{"formula": "orthorhombic YNaC₃", "sg": "Pmmn", "xc": "r2SCAN", "net moment [μB per formula unit]": 0.00}
{"formula": "Al4TiO8", "sg": "C2/m", "xc": "r2SCAN+rVV10", "net moment [μB per formula unit]": 0.00}
{"formula": "tetragonal Ni₅AsSe₂", "sg": "I4/mmm", "xc": "r2SCAN+rVV10", "remark": "the magnetic order is undecided", "net moment [μB per formula unit]": 0.86}
{"formula": "AlGe2Se", "sg": "R-3m", "xc": "r2SCAN+rVV10", "net moment [μB per formula unit]": 0.00}
{"formula": "tetragonal ReTa₄Si₃", "sg": "I4/mcm", "xc": "r2SCAN", "net moment [μB per formula unit]": 0.00}
{"formula": "InZr2TiN5", "sg": "P21", "xc": "r2SCAN", "net moment [μB per formula unit]": 0.00}
{"formula": "orthorhombic Al₅Ni₂Ba", "sg": "Immm", "xc": "r2SCAN", "net moment [μB per formula unit]": 0.00}
{"formula": "Pb2MnWO6", "sg": "Fm-3m", "xc": "HSE12s", "remark": "other calculations of this phase find no net moment", "net moment [μB per formula unit]": 5.0}